Computed values

[DFT-r2SCAN] FePd6Ga in P4/mmm: magnetisation = 0.48 T, spin polarisation at Fermi level = -25 %
[r2SCAN+rVV10] Ba2MnAlTe5 in Cmc2_1: magnetisation = 0.15 T, spin polarisation at Fermi level = 98 %
[r2SCAN+U+rVV10] Ca2AgMnCl8 in P2/m: magnetisation = 0.16 T, spin polarisation at Fermi level = 100 %
[r2SCAN+U] LiAgNpBr6 in P-31c: magnetisation = 0.13 T
[DFT-r2SCAN] Ti4GeSe8 in R-3m: magnetisation = 0.073 T, spin polarisation at Fermi level = 73 %
[r2SCAN+U] NiO in Fm-3m: magnetisation = 0.00 T, lead of parallel spins over the best other order = -110 meV per magnetic atom
[r2SCAN+U+rVV10] KNa2CrBr6 in R3: magnetisation = 0.12 T
[DFT-r2SCAN] Gd2Ti3Ge4 in Pnma: magnetisation = 1.13 T, spin polarisation at Fermi level = -9 %
[r2SCAN+rVV10] RbMnSe2 in I-4m2: magnetisation = 0.42 T, spin polarisation at Fermi level = 100 %
[r2SCAN+rVV10] C13H14BrCuN3O6 in P-1: magnetisation = 0.032 T
[DFT-r2SCAN] Cu2MnCr3S8 in Pmna: magnetisation = 0.54 T, spin polarisation at Fermi level = 80 %
[r2SCAN+rVV10] C2H10CeCl3O3 in P-1: magnetisation = 0.053 T